copper niobium sulfide (100)/orthorhombic barium titanate (100) by r²SCAN+rVV10 with HSE06 band edges → barrier height for holes going from Cu<sub>3</sub>NbS<sub>4</sub> to BaTiO<sub>3</sub> 1.09 eV, barrier height for electrons going from BaTiO<sub>3</sub> to Cu<sub>3</sub>NbS<sub>4</sub> 0.15 eV
Ca<sub>2</sub>La<sub>3</sub>Sb<sub>3</sub>O<sub>14</sub> (R-3m) by r2SCAN → energy separation between the two highest valence bands 0.00 eV
SrCaTeSe (R3m) by r²SCAN+rVV10 → EFG V<sub>zz</sub> (Sr) -0.39 ×10²¹ V/m², (V<sub>xx</sub> − V<sub>yy</sub>)/V<sub>zz</sub> at the Sr site 0.00, magnitude of e²qQ/h at the Sr site 2.88 MHz, maximum strontium nuclear quadrupole resonance (NQR) frequency 0.480 MHz, EFG V<sub>zz</sub> (Ca) 0.25 ×10²¹ V/m², (V<sub>xx</sub> − V<sub>yy</sub>)/V<sub>zz</sub> at the Ca site 0.00
ThPo2Br2 (C2/m) by r²SCAN+rVV10 → total DOS at the Fermi energy calculated with SOC 0.28 per eV per atom
Ba<sub>2</sub>CoAuN<sub>2</sub> (Pmmm) by PBEsol → volume 19.5 Å³ per atom
Bi<sub>2</sub>OS<sub>2</sub> (Cmc2<sub>1</sub>), hole carriers by HSE06 + SOC → Seebeck coefficient at 600 K and a carrier concentration of 1e+18 cm⁻³ 584 μV K⁻¹, Seebeck coefficient at 600 K and a carrier concentration of 1e+19 cm⁻³ 387 μV K⁻¹, Seebeck coefficient at 600 K and a carrier concentration of 1e+20 cm⁻³ 199 μV K⁻¹, Seebeck coefficient at 600 K and a carrier concentration of 1e+21 cm⁻³ 69 μV K⁻¹
Sm<sub>2</sub>Al<sub>3</sub>Ge<sub>4</sub> (Cmce) by r2SCAN → imaginary dielectric function ε<sub>2</sub> (interband only) at 0.5 eV 45, imaginary dielectric function ε<sub>2</sub> (interband only) at 0.75 eV 38, imaginary dielectric function ε<sub>2</sub> (interband only) at 1 eV 43, imaginary dielectric function ε<sub>2</sub> (interband only) at 1.25 eV 44, imaginary dielectric function ε<sub>2</sub> (interband only) at 1.5 eV 42, imaginary dielectric function ε<sub>2</sub> (interband only) at 2 eV 34
NdMgSi2 (I41/amd) by r2SCAN → EFG V<sub>zz</sub> (Mg) 0.39 ×10²¹ V/m², (V<sub>xx</sub> − V<sub>yy</sub>)/V<sub>zz</sub> at the Mg site 0.38, magnitude of e²qQ/h at the Mg site 1.89 MHz, maximum magnesium nuclear quadrupole resonance (NQR) frequency 0.551 MHz
Ba2Mg3AgSn4 (P-4m2) by r2SCAN → reflectivity at 450 nm 53 %, reflectivity at 550 nm 46 %, reflectivity at 633 nm 40 %, reflectivity at 650 nm 40 %
Rb2LiTiBr6 (C2/m) by r²SCAN+U+rVV10 → Weiss temperature -1.3 K
EuAl<sub>2</sub>Cl<sub>8</sub> (P2/c) by r²SCAN+rVV10 shifted to the HSE06 gap → refractive index n at 4° from [100] (λ = 589 nm) 1.65, refractive index approximately perpendicular to (001) at a wavelength of 589 nm 1.66, refractive index at 589 nm for light polarized along b 1.67
monolayer PtS2 on IrTe2 by r²SCAN+rVV10 → rigid work of separation 0.342 J m-2, vertical separation d<sub>z</sub> at the interface 3.12 Å, work function Φ of the contact 5.13 eV
Ti<sub>3</sub>PbB (Pm-3m) by LDA (remark: without LO-TO splitting) → highest phonon wavenumber at q = 0 (without LO–TO splitting) 682 cm^-1
hexagonal molybdenum ditelluride (0001)/YNiSb (110) stack by r²SCAN+rVV10 → work per unit area to separate the interface into two free surfaces 0.78 J m-2, shortest nearest-neighbor distance across the interface 2.51 Å, potential step due to the interface dipole 0.64 eV
CeHf<sub>3</sub>O<sub>8</sub> (P1) by r2SCAN (remark: without LO-TO splitting) → highest phonon wavenumber at q = 0 (without LO–TO splitting) 714 cm^-1
xenotime yttrium phosphate, Zr<sub>Y</sub> by HSE06 → (+/0) defect level above the top of the valence band 5.06 eV, (+/0) defect level below the bottom of the conduction band 2.77 eV, (0/-) defect level above the top of the valence band 7.73 eV